Calculated properties

Compound  Space group  Theory  Electron polaron coupling constant α  Binding energy of the electron polaron [meV]  Electron polaron mass [m_e]  Average LO phonon energy [meV]
Bi(HSeO3)(SeO3)  Cc  r2SCAN+rVV10 and r2SCAN  3.51  158  2.1  43